HSE12s run on V2CTe (P63/mmc) finished: unit cell volume = 108.3 Å³, number of formula units Z = 2, volume per atom = 13.53 Å³
r2SCAN run on Ga2AlInP3As (Cm) finished: unit cell volume (16 atoms) = 354.9 Å³, volume per atom = 22.18 Å³